DFT results

We ran BSE on r2SCAN on ZnGeAsP (I212121) and found that its X-ray linear dichroism (XLD) at the phosphorus K edge is 0.12 Mb and its energy of the first P K-edge peak below the conduction band minimum (BSE) is 0.2 eV.